Computed values

DFT (PBEsol) gives zinc blende SiGe a cell volume (8 atoms) of 170.1 Å³.

DFT (r2SCAN) gives RaPb(BO3)2 (space group R-3) a volume of the conventional unit cell (hexagonal axes, Z = 3) of 427.2 Å³.

DFT (r2SCAN) predicts that Y$_3$PdSn$_2$ (space group Pnma) has a cell volume V (24 atoms) of 633.6 Å³.

SevenNet-l3i5 (machine-learned potential) gives FePd$_3$ (space group Pmmm) a cell volume (4 atoms) of 57.32 Å³ and a volume per atom of 14.33 Å³.

hybrid DFT (HSE06) gives LiHg$_2$TlS$_4$ (space group I$\bar{4}$2m) a cell volume (16 atoms) of 397.8 Å³.

hybrid DFT (HSE06) gives In$_2$NAs (space group R3m) a volume of the unit cell (hexagonal axes) of 256.8 Å³, a number of atoms in the cell of 12 and a volume per atom of 21.40 Å³.

DFT (r2SCAN) predicts that BaMgAu$_2$In$_2$ (space group P$\bar{3}$m1) has a unit cell volume of 155.9 Å³ and a number of atoms in the cell of 6.

DFT (PBEsol) gives WS2 (space group Fd-3m) a conventional cell volume of 805.7 Å³, a number of atoms in the cell of 48 and a volume per atom of 16.79 Å³.